First-principles data

We ran PBE+D3(BJ) on monoclinic Ca3CdCu2O6 (P2/m) and found that its D(E) averaged from about 0.4 eV below to about 0.4 eV above EF is 0.141 states/eV per atom.

We ran DFT-PBEsol on cubic YCd (Pm-3m) and found that its D(E) averaged from about 0.4 eV below to about 0.4 eV above EF is 0.957 states/eV per atom, its Hill-averaged shear modulus GH is 29.48 GPa, its aggregate Young's modulus Y (VRH) is 76.71 GPa, its elastic stiffness coefficient c11 is 83.92 GPa, its elastic stiffness coefficient c12 is 54.48 GPa and its elastic stiffness coefficient c44 is 46.77 GPa.

We ran RPBE on Hf at the Zr position in tetragonal ZrCuSiAs (P4/nmm) (12.5% Hf substitution) and found that its D(E) averaged from about 0.4 eV below to about 0.4 eV above EF is 0.201 states/eV per atom.

When PdNiSe4 (P2/m) is calculated with DFT-r2SCAN, the D(E) averaged from about 0.4 eV below to about 0.4 eV above EF is 0.402 states/eV per atom.